DFT results

| Formula | Functional | Lattice thermal conductivity (LTC) along the highest-LTC direction, HSE06-BTE, 600 K [W m-1 K-1] |
|---|---|---|
| columbite CaNb2O6 | HSE | 3.22 |